Li8O2BrCl3 (space group Amm2) | vdW-DF3-opt2 | unit cell volume 380.9 Å³ | number of atoms in the cell 28 | volume per atom 13.61 Å³
Cd2SeTe (space group R-3m) | DFT-LDA | unit cell volume (hexagonal axes) 290.8 Å³ | number of atoms in the cell 12
MgMnN2 (magnesium manganese nitride) (space group I-42d) | r2SCAN meta-GGA | unit-cell volume (16 atoms) 184.2 Å³
Sb4Se3Te3 (space group C2/m) | PET-MAD-S 1.6+D3(BJ) (machine-learned potential) | unit cell volume 599.9 Å³ | number of formula units Z 2 | volume per atom 29.99 Å³